First-principles data

| formula | space group | system | functional | remark | result |
|---|---|---|---|---|---|
| rhombohedral Ni3Mg2P | No. 166 | - | DFT-r2SCAN | - | ħω_p 5.0 eV; root mean square electron velocity on the Fermi surface 0.49 ×10⁶ m/s; logarithmic average phonon frequency ω_log 23 meV; Allen–Dynes root-mean-square phonon frequency ω2 26 meV; product λ⟨ω²⟩ of electron-phonon coupling strength and mean-square phonon energy 230 meV²; phonon energy at which the cumulative electron-phonon coupling λ(ω) reaches half its total 23 meV |
| CaSb10O10S6 | C2/c | S vacancy, site 8f at 0.2 0.48 0.97, in the growth that favours it most | r2SCAN with HSE06 band edges | further charges may be stable; The perfect crystal gains by a distortion that a defect or a carrier set off in another calculation, so it is probably unstable at 0 K, and these numbers are for the undistorted form | energy of formation for net charge +2 with the electron chemical potential at the VBM -1.47 eV; energy of formation for net charge +1 with the electron chemical potential at the VBM 0.03 eV; energy of formation for net charge 0 with the electron chemical potential at the VBM 0.81 eV |
| vacancy-ordered double perovskite rubidium hexabromotellurate | - | p-type transport | r2SCAN+SOC | - | thermoelectric power at 600 K and a carrier density of 1e+18 cm⁻³ 735 μV K⁻¹; thermoelectric power at 600 K and a carrier density of 1e+19 cm⁻³ 537 μV K⁻¹; thermoelectric power at 600 K and a carrier density of 1e+20 cm⁻³ 338 μV K⁻¹; thermoelectric power at 600 K and a carrier density of 1e+21 cm⁻³ 132 μV K⁻¹ |
| monoclinic SnGeSi4 | No. 8 | - | DFT-PBEsol | - | lowest optical phonon frequency at Γ (imaginary shown as negative) 77.36 cm-1; isotropic average of the lattice thermal conductivity tensor at room temperature 28.68 W/mK; mean κ_lat of the monoisotopic crystal at room temperature 31.20 W/mK |
| monoclinic Zn2Mg2Se3Te | No. 6 | - | PET-OMAD-S (machine-learned potential) | - | bulk modulus K 49 GPa |
| rhombohedral InAgTeSe | No. 160 | (11-20) face, top layer InAgTeSe, then InAgTeSe | r2SCAN+rVV10 | - | vacuum work function 4.86 eV |
| orthorhombic Al10Ru2Ce | No. 63 | - | DFT-r2SCAN | - | CIE L* 80; CIELAB a* -1; yellowness (b*) 2; CIE 1976 a,b chroma 2 |
| tetragonal Ga2NiFe | No. 123 | - | DFT-r2SCAN | metallic, and in good metals electrons carry most of the heat | bulk/shear modulus ratio 2.24; longitudinal sound velocity 5.28 km/s; shear sound velocity 2.79 km/s; average speed of sound 3.12 km/s; Debye temperature θD 403 K; minimum lattice thermal conductivity κ_min 1.1 W/mK |